Computed values

| crystal | symmetry | case | method | remark | result |
|---|---|---|---|---|---|
| CaLaPt2Ni6B2 | P6/mmm | +1% biaxial strain in the (0001) plane | PBEsol+DMFT | - | largest screened d-shell local moment in the paramagnetic phase 0.031 Bohr magnetons; largest instantaneous d-shell moment m_inst 1.016 Bohr magnetons; mass enhancement m*/m 1.232 |
| CuV2ZrN | P4/mmm | - | PBEsol+DMFT | - | largest screened d-shell local moment in the paramagnetic phase 0.483 Bohr magnetons; largest instantaneous d-shell moment m_inst 1.942 Bohr magnetons; mass enhancement m*/m 1.498 |
| NiFeCs2C6N6 | Fm-3m | neutral antisite N on the C sublattice, 32-atom cell | PBEsol+DMFT | - | largest screened d-shell local moment in the paramagnetic phase 1.794 Bohr magnetons; largest instantaneous d-shell moment m_inst 1.871 Bohr magnetons |
| Au2Rh5Mn | I4/mmm | - | PBEsol+DMFT | not the ground state | largest screened d-shell local moment in the paramagnetic phase 3.084 Bohr magnetons; largest instantaneous d-shell moment m_inst 3.403 Bohr magnetons |
| NiIrSi | P4/nmm | - | PBEsol+DMFT | - | largest screened d-shell local moment in the paramagnetic phase 0.084 Bohr magnetons; largest instantaneous d-shell moment m_inst 0.985 Bohr magnetons; mass enhancement m*/m 1.149 |
| Ga2ZnNi9 | P4/mmm | - | PBEsol+DMFT | - | largest screened d-shell local moment in the paramagnetic phase 0.231 Bohr magnetons; largest instantaneous d-shell moment m_inst 1.011 Bohr magnetons; mass enhancement m*/m 1.802 |
| Ni4N | Pm-3m | +2.4% biaxial strain in the (001) plane | PBEsol+DMFT | - | largest screened d-shell local moment in the paramagnetic phase 0.821 Bohr magnetons; largest instantaneous d-shell moment m_inst 1.077 Bohr magnetons |
| Ni3Pt4Ir2Fe3 | P2/m | - | PBEsol+DMFT | - | largest screened d-shell local moment in the paramagnetic phase 2.578 Bohr magnetons; largest instantaneous d-shell moment m_inst 2.814 Bohr magnetons |